{"compound": "SrGa₂O₄", "space_group": "P2₁, monoclinic", "system": "substitutional lanthanum on the strontium site, Wyck. 2a, frac. coords. 0.2 0 0.04, most defect-favoring growth limit", "method": "r2SCAN with HSE06 band edges", "formation energy at the VBM for charge state +1 [eV]": -3.24, "formation energy at the VBM for charge state 0 [eV]": 1.51, "formation energy at the VBM for charge state -1 [eV]": 6.31}
{"compound": "LiPrO₂", "space_group": "P2₁/c, monoclinic", "system": "substitutional nitrogen on the oxygen site, lattice site 4e (0.41, 0.24, 0.98), growth environment where the defect forms most readily", "method": "r2SCAN with HSE06 band edges", "formation energy at the VBM for charge state +3 [eV]": -1.48, "formation energy at the VBM for charge state 0 [eV]": 1.73, "formation energy at the VBM for charge state -1 [eV]": 3.74}
{"compound": "low quartz (SiO₂)", "system": "substitutional gallium on the silicon site, Δμ at the growth limit of lowest defect ΔHf", "method": "r2SCAN with HSE06 band edges", "remark": "further charges may be stable", "formation energy at the VBM for charge state 0 [eV]": 2.11, "formation energy at the VBM for charge state -1 [eV]": 4.70}
{"compound": "Ca3SiO", "space_group": "Imma", "system": "La on Ca's site, site 4e at 0 0.25 0.04, in the growth that favours it most", "method": "r2SCAN with HSE06 band edges", "formation energy at the VBM for charge state +1 [eV]": 0.15, "formation energy at the VBM for charge state 0 [eV]": 0.73}
{"compound": "Ag₂Al₂TeS₃", "space_group": "C2, monoclinic", "system": "tellurium monovacancy, Δμ at the growth limit of lowest defect ΔHf", "method": "r2SCAN with HSE06 band edges", "formation energy at the VBM for charge state +2 [eV]": 0.35, "formation energy at the VBM for charge state +1 [eV]": 1.98, "formation energy at the VBM for charge state 0 [eV]": 2.22, "formation energy at the VBM for charge state -1 [eV]": 4.15, "formation energy at the VBM for charge state -2 [eV]": 6.45}
{"compound": "Ag2GeTeS2", "space_group": "Imm2", "system": "F on S's site, in the growth that favours it most", "method": "r2SCAN+rVV10 with HSE06 band edges", "formation energy at the VBM for charge state +1 [eV]": 0.56, "formation energy at the VBM for charge state -1 [eV]": 2.18}
{"compound": "LaGaTe₂", "space_group": "P2₁/m, monoclinic", "system": "substitutional iodine on the tellurium site, lattice site 2e (0.7, 0.25, 0.42), growth environment where the defect forms most readily", "method": "r2SCAN+rVV10 with HSE06 band edges", "formation energy at the VBM for charge state +1 [eV]": -0.28, "formation energy at the VBM for charge state 0 [eV]": 1.23}
{"compound": "Cs₂LiScCl₆", "space_group": "R3̄m, rhombohedral", "system": "substitutional magnesium on the scandium site, Wyck. 3a, frac. coords. 0 0 0, most defect-favoring growth limit", "method": "r2SCAN+rVV10 with HSE06 band edges", "remark": "further charges may be stable", "formation energy at the VBM for charge state +1 [eV]": 1.28, "formation energy at the VBM for charge state 0 [eV]": 0.89, "formation energy at the VBM for charge state -1 [eV]": 2.51}
{"compound": "Bi₃In₅S₁₂", "space_group": "C2/m, monoclinic", "system": "substitutional fluorine on the sulfur site, 4i, frac. coords. 0.19 0 0.35, growth conditions minimizing the defect's E_form", "method": "r2SCAN with HSE06 band edges", "remark": "further charges may be stable", "formation energy at the VBM for charge state +1 [eV]": -1.20}
{"compound": "tetragonal KHF₂", "system": "substitutional strontium on the potassium site, Δμ at the growth limit of lowest defect ΔHf", "method": "r2SCAN with HSE06 band edges", "formation energy at the VBM for charge state +1 [eV]": -4.34, "formation energy at the VBM for charge state 0 [eV]": 4.84}
{"compound": "AgGeSiP₃", "space_group": "Cm, monoclinic", "system": "germanium-on-silicon antisite defect, Δμ at the growth limit of lowest defect ΔHf", "method": "r2SCAN with HSE06 band edges", "formation energy at the VBM for charge state 0 [eV]": 0.15, "formation energy at the VBM for charge state -1 [eV]": 1.07, "formation energy at the VBM for charge state -2 [eV]": 1.64}
{"compound": "P₂N₆H₁₀S", "space_group": "P2₁/c, monoclinic", "system": "substitutional chlorine on the sulfur site, in equilibrium with the host's decomposition products", "method": "r2SCAN+rVV10 with HSE06 band edges", "formation energy at the VBM for charge state +1 [eV]": -0.52, "formation energy at the VBM for charge state 0 [eV]": 2.35, "formation energy at the VBM for charge state -1 [eV]": 4.79}
{"compound": "Ca2MgWO6", "space_group": "P21/c", "system": "Mg vacancy, in the growth that favours it most", "method": "r2SCAN with HSE06 band edges", "remark": "further charges may be stable", "formation energy at the VBM for charge state +1 [eV]": 2.87, "formation energy at the VBM for charge state 0 [eV]": 4.70, "formation energy at the VBM for charge state -1 [eV]": 5.46, "formation energy at the VBM for charge state -2 [eV]": 6.94}
{"compound": "HfZr₃O₈", "space_group": "I4̄2m, tetragonal", "system": "hafnium self-interstitial, Δμ at the growth limit of lowest defect ΔHf", "method": "r2SCAN with HSE06 band edges", "remark": "further charges may be stable", "formation energy at the VBM for charge state +4 [eV]": -12.17, "formation energy at the VBM for charge state +3 [eV]": -8.31, "formation energy at the VBM for charge state +2 [eV]": -4.36}
{"compound": "GaAl2N3", "space_group": "Cm", "system": "O on N's site, site 2a at 0.18 0 0.48, in the growth that favours it most", "method": "r2SCAN with HSE06 band edges", "remark": "further charges may be stable", "formation energy at the VBM for charge state +1 [eV]": -1.93, "formation energy at the VBM for charge state -1 [eV]": 6.83}
{"compound": "LiBeP", "space_group": "P4/nmm, tetragonal", "system": "substitutional ytterbium on the lithium site, Δμ at the growth limit of lowest defect ΔHf", "method": "r2SCAN with HSE06 band edges", "formation energy at the VBM for charge state +2 [eV]": -0.01, "formation energy at the VBM for charge state +1 [eV]": 0.06, "formation energy at the VBM for charge state 0 [eV]": 1.80}